DFT (r2SCAN) predicts that amorphous Ta$_2$O$_5$–Al$_2$O$_3$–ZrO$_2$ (42 mol% Ta$_2$O$_5$, 26.1 mol% Al$_2$O$_3$, 31.9 mol% ZrO$_2$) (remark: a learned potential made the glass) has a static dielectric constant of 18.346.

DFT (r2SCAN) predicts that amorphous Al75Mg25 oxide (remark: a learned potential made the glass) has a static dielectric constant of 8.203.